Simulation summary

Within r2SCAN+rVV10, CS2O3F2 (P3_121, trigonal) is found to have a magnitude of the lattice energy of 98.1 kJ/mol and a lattice energy without dispersion correction of 51.8 kJ/mol.